{"formula": "HfRu₃N₄", "sg": "Pm-3m, No. 221", "xc": "PBEsol+DMFT", "largest long-lived d-shell local moment in the paramagnetic state [μ_B]": 0.474, "largest equal-time local magnetic moment of any d shell [μ_B]": 1.485, "m*/m_band": 1.534}
{"formula": "La₃ZnIn", "sg": "Cmcm, No. 63", "xc": "r²SCAN", "C11 [GPa]": 69.3, "C12 [GPa]": 32.6, "C13 [GPa]": 20.6, "C22 [GPa]": 43.8, "C23 [GPa]": 31.8, "C33 [GPa]": 71.1}
{"formula": "CaCuSi", "sg": "I4₁md, No. 109", "xc": "r²SCAN", "Fermi-level DOS projected onto Ca 3d orbitals (per eV per Ca atom)": 0.23, "Fermi-level DOS projected onto Cu 3d orbitals (per eV per Cu atom)": 0.12, "Fermi-level DOS projected onto Si 3p orbitals (per eV per Si atom)": 0.57}
{"formula": "Nb₂Ge", "sg": "P-62m, No. 189", "xc": "r2SCAN-L", "N(E) within ~0.2 eV of EF [states/eV per atom]": 0.979}